| Crystal | Space group | Functional | Remark | Result |
|---|---|---|---|---|
| CaZnOS | P63mc | MACE-MPA-0 (machine-learned potential) | - | highest Γ-point phonon frequency of the simulation cell 605.4 1/cm |
| Zn2Cd2SeS2Te | Cm | PBEsol | - | highest Γ-point phonon frequency of the simulation cell 285.7 1/cm; formation energy referenced to the Cm phases of Zn4SeS2Te and Cd4SeS2Te 2.931 meV/atom; hole effective mass mh* harmonically averaged over directions 0.219 m_0 |
| ZnCd3S4 | P63mc | r2SCAN | - | highest Γ-point phonon frequency of the simulation cell 313.4 1/cm; formation energy referenced to the P63mc phases of CdS and ZnS 7.325 meV/atom |
| Cu2ZnSnSe4 | Pmn21 | PBEsol | - | highest Γ-point phonon frequency of the simulation cell 227.9 1/cm |
| H2As2ZrO6 | P-3m1 | rVV10 | - | highest Γ-point phonon frequency of the simulation cell 2186 1/cm |
| Ca2BeN2 | I4/mmm | PBEsol | - | highest Γ-point phonon frequency of the simulation cell 1208 1/cm |
| InGa2Al3Se3S3 | P31m | HSE06+D3 | - | highest Γ-point phonon frequency of the simulation cell 426.3 1/cm; formation energy referenced to the P3m1 phases of GaAlSeS and InAlSeS 1.267 meV/atom |
| RbIF | I4/mmm | r2SCAN | - | highest Γ-point phonon frequency of the simulation cell 261.5 1/cm |
| BaPbHf2O6 | Cm | HISS | - | highest Γ-point phonon frequency of the simulation cell 656.0 1/cm |
| BeAg2IBr3 | Cm | r2SCAN | - | highest Γ-point phonon frequency of the simulation cell 480.1 1/cm; formation energy referenced to the I-42m phases of BeAg2I4 and BeAg2Br4 -0.873 meV/atom |
| Ag2TeSO6 | Cm | SevenNet-l3i5+D3(BJ) (machine-learned potential) | - | highest Γ-point phonon frequency of the simulation cell 877.2 1/cm |
| Rb2KInIBr3 | Pm | r2SCAN | - | highest Γ-point phonon frequency of the simulation cell 125.5 1/cm; formation energy referenced to the P2/m phases of Rb2KInBr4 and Rb2KInI4 7.593 meV/atom |
| LaRu2P2 | Fmmm | PET-OMat-S (machine-learned potential) | - | highest Γ-point phonon frequency of the simulation cell 381.3 1/cm |
| Cr2TiNbHf2N6 | C2 | PET-OMat-S (machine-learned potential) | - | highest Γ-point phonon frequency of the simulation cell 650.5 1/cm |
| SrO | P63/mmc | r2SCAN+D3(BJ) | - | highest Γ-point phonon frequency of the simulation cell 486.9 1/cm |
| K2Ca2I5Br | Amm2 | HSE06 | - | highest Γ-point phonon frequency of the simulation cell 192.6 1/cm; formation energy referenced to the Cmcm phases of KCaBr3 and KCaI3 -2.057 meV/atom |
| Ag2O | P42/mnm | HSE06 | - | highest Γ-point phonon frequency of the simulation cell 417.4 1/cm |
| ScZrIr2 | C2/m | PET-MAD-S 1.6 (machine-learned potential) | - | highest Γ-point phonon frequency of the simulation cell 253.9 1/cm |
| Li2TaO3 | C2/c | SevenNet-l3i5 (machine-learned potential) | - | highest Γ-point phonon frequency of the simulation cell 540.1 1/cm; relative energy E_rel (reference: C2/m ordering) 10.34 meV/atom |
| CaSb2TiO6 | R3 | r2SCAN | - | highest Γ-point phonon frequency of the simulation cell 722.8 1/cm |
| Li2CdSiSeSTe2 | Cm | r2SCAN+D3(BJ) | - | highest Γ-point phonon frequency of the simulation cell 474.2 1/cm; formation energy referenced to the Fmm2 phases of Li2CdSiSe2Te2 and Li2CdSiS2Te2 -1.337 meV/atom |
| NaAgC2 | P-6m2 | HSE06 | - | highest Γ-point phonon frequency of the simulation cell 2044 1/cm |
| CdHgS2 | C2 | HSE06+D3(BJ) | - | highest Γ-point phonon frequency of the simulation cell 340.9 1/cm |
| GeTeI | P-1 | rVV10 | doubtful: it relaxed to a cell whose proportions differ from the given one's by over 8% | highest Γ-point phonon frequency of the simulation cell 240.5 1/cm |